Computed values

When InBPAs (P2221, #17) is calculated with LDA, the unit-cell volume (8 atoms) is 147.0 Å³.